* RaAgAuGeS4 [P21212]: r²SCAN cell volume (Z = 2) 405.9 Å³, volume per atom 25.37 Å³